Simulation summary

cubic Ba2CaWO6 by r2SCAN => total spin moment per formula unit 0.00 μB
Ag3NpO4 (Fmmm, orthorhombic) by PBEsol (remark: another spin order may be lower) => total spin moment per formula unit 1.75 μB
SrNi2Pt3 (P6/mmm, hexagonal) by r2SCAN => total spin moment per formula unit 0.00 μB
CuZnF4 (C2/m) by r²SCAN+U => total spin moment per formula unit 0.00 μB
(C4H6N2)Br2 (C2/m) by r²SCAN+D4 => total spin moment per formula unit 0.00 μB
Co2InAg3Ru4 (Amm2, orthorhombic) by HISS (remark: another spin order may be lower) => total spin moment per formula unit 12.48 μB
fct FePt by r²SCAN+rVV10 => total spin moment per formula unit 3.55 μB
Co3Pt (P-6m2, hexagonal) by LDA => total spin moment per formula unit 5.16 μB
W2Cd (Cmme, orthorhombic) by r2SCAN => total spin moment per formula unit 0.00 μB
CaIn2F8 (C2/m) by optB86b-vdW => total spin moment per formula unit 0.00 μB
Co3Ge (Fm-3m) by LDA => total spin moment per formula unit 3.54 μB
Ho2ScHfB8 (P6/mmm, hexagonal) by r2SCAN (remark: 4f moments left out) => total spin moment per formula unit 0.00 μB
Cu2BeSnS4 (I-4, tetragonal) by r2SCAN => total spin moment per formula unit 0.00 μB
Nb4Mo10P7S14 (P321, trigonal) by r²SCAN+rVV10 => total spin moment per formula unit 0.00 μB
Pb3RuFe2O9 (P4/mmm, tetragonal) by rMS-RPBEl (remark: doubtful: the cells may be in different spin or electronic states, so their differences needn't come from the stated change; another spin order may be lower) => total spin moment per formula unit 8.93 μB
MgFe4P2 (Pnnm, orthorhombic) by r2SCAN => total spin moment per formula unit 0.00 μB
Ca2WAl (Pmma, orthorhombic) by r2SCAN (remark: the magnetic order is undecided) => total spin moment per formula unit 0.07 μB
MgBe2Nb2S6 (Pm, monoclinic) by r2SCAN => total spin moment per formula unit 0.00 μB
La4Lu (I4/m, tetragonal) by r2SCAN => total spin moment per formula unit 0.00 μB
La3CeCu2O8 (Amm2) by MS-B86bl => total spin moment per formula unit 0.17 μB
Mg2GeSe4 (I-4, tetragonal) by HSE06+D3 => total spin moment per formula unit 0.00 μB
Mo5Ge3 (P63/mcm) by r²SCAN0 (remark: in its own antiferromagnetic order) => total spin moment per formula unit 0.00 μB
InSeF (C2/m, monoclinic) by r²SCAN+rVV10 => total spin moment per formula unit 0.00 μB
VFe (Pm-3m) by LDA => total spin moment per formula unit 0.71 μB